PBE0 run on monoclinic ZrO2 (P21/c), F on O's site next to Ga on Zr's site finished: pairing energy (isolated defects minus complex) for F_O^• + Ga_Zr^× -> (F_O-Ga_Zr)^• = 0.28 eV, pairing energy (isolated defects minus complex) for F_O^• + Ga_Zr′ -> (F_O-Ga_Zr)^× = 0.56 eV
HSE06 hybrid DFT run on HfZrO4 (No. 7), (Al_Zr + La_Hf) complex, an ordered alloy (remark: the host may rearrange around Al_Zr–La_Hf(+2); the host may rearrange around Al_Zr(+1); the host may rearrange around La_Hf(+1)) finished: pairing energy (isolated defects minus complex) for Al_Zr^• + La_Hf^• -> (Al_Zr-La_Hf)^•• = 1.34 eV
PBE0 run on AlN, (Ca_Al + Zn_Al) complex finished: pairing energy (isolated defects minus complex) for Ca_Al^• + Zn_Al^× -> (Ca_Al-Zn_Al)^• = 0.36 eV, pairing energy (isolated defects minus complex) for Ca_Al^× + Zn_Al^× -> (Ca_Al-Zn_Al)^× = 0.42 eV, pairing energy (isolated defects minus complex) for Ca_Al^× + Zn_Al′ -> (Ca_Al-Zn_Al)′ = 0.41 eV, pairing energy (isolated defects minus complex) for Ca_Al′ + Zn_Al′ -> (Ca_Al-Zn_Al)′′ = -0.54 eV
HSE06 hybrid DFT run on m-HfO2, (Ba_Hf + Ta_Hf) complex finished: pairing energy (isolated defects minus complex) for Ba_Hf′′ + Ta_Hf^• -> (Ba_Hf-Ta_Hf)′ = 0.66 eV, pairing energy (isolated defects minus complex) for Ba_Hf′′ + Ta_Hf^× -> (Ba_Hf-Ta_Hf)′′ = 0.24 eV, pairing energy (isolated defects minus complex) for Ba_Hf′′ + Ta_Hf′ -> (Ba_Hf-Ta_Hf)′′′ = -0.20 eV
HSE06 hybrid DFT run on alpha-quartz GeO2 (No. 152), (P_Ge + Si_Ge) complex finished: pairing energy (isolated defects minus complex) for Fermi level at the host's own trapped hole's level = -0.05 eV, pairing energy (isolated defects minus complex) for EF at midgap = -0.05 eV, pairing energy (isolated defects minus complex) for neutral defects = -0.05 eV
HSE06 hybrid DFT run on α-BeO, (H_i + H_i) complex finished: pairing energy (isolated defects minus complex) for EF at the VBM = -0.53 eV, pairing energy (isolated defects minus complex) for EF at midgap = 1.08 eV, pairing energy (isolated defects minus complex) for EF at the CBM = -0.30 eV, pairing energy (isolated defects minus complex) for neutral defects = 3.98 eV
HSE06 hybrid DFT run on GaN, (Cd_Ga + Li_Ga) complex (remark: the host may rearrange around Cd_Ga–Li_Ga(+1)) finished: pairing energy (isolated defects minus complex) for EF at the VBM = 1.12 eV
HSE06 hybrid DFT run on monoclinic Ga2O3, (Al_Ga + Sn_Ga) complex finished: pairing energy (isolated defects minus complex) for Al_Ga^× + Sn_Ga^• -> (Al_Ga-Sn_Ga)^• = 0.01 eV
r2SCAN meta-GGA run on 2H-WSe2 (P63/mmc), P on Se's site next to a vacancy of W (remark: P_Se–v_W(-3) may not be converged; P_Se–v_W can rearrange into a lower defect) finished: pairing energy (isolated defects minus complex) for P_Se′ + V_W′′ -> (P_Se-V_W)′′′ = -0.55 eV
PBE0 run on α-quartz SiO2 (No. 154), (C_Si + O_i) complex (remark: the host may rearrange around C_Si–O_i(+2)) finished: pairing energy (isolated defects minus complex) for C_Si^• + O_i^• -> (C_Si-O_i)^•• = 1.53 eV
r2SCAN meta-GGA run on zinc-blende GaSb (F-43m), Zn on Ga's site next to a vacancy of Ga finished: pairing energy (isolated defects minus complex) for Zn_Ga′ + V_Ga′′ -> (Zn_Ga-V_Ga)′′′ = -0.36 eV, pairing energy (isolated defects minus complex) for Zn_Ga′ + V_Ga′′′ -> (Zn_Ga-V_Ga)′′′′ = -0.64 eV
HSE06 hybrid DFT run on bixbyite In2O3 (Ia-3), Zr on In's site next to a vacancy of In (remark: Zr_In–v_In(+2) can rearrange into a lower defect; the host may rearrange around Zr_In–v_In(+2); the host may rearrange around v_In(+1)) finished: pairing energy (isolated defects minus complex) for Zr_In^• + V_In^• -> (Zr_In-V_In)^•• = 0.23 eV